{"compound": "Cd4ScAlO7", "space_group": "P63/mmc", "method": "SevenNet-0 (machine-learned potential)", "conventional cell volume (26 atoms) [Å³]": 373.8}
{"compound": "RbCl", "space_group": "Pm-3m", "method": "PBEsol+D3", "conventional cell volume (2 atoms) [Å³]": 57.68}
{"compound": "AlBN2", "space_group": "P-6m2, no. 187", "method": "LDA", "conventional cell volume (4 atoms) [Å³]": 47.31, "volume per atom [Å³]": 11.83}
{"compound": "Na3LiS4", "space_group": "Amm2, no. 38", "method": "r2SCAN", "conventional cell volume [Å³]": 398.9, "number of formula units Z": 2}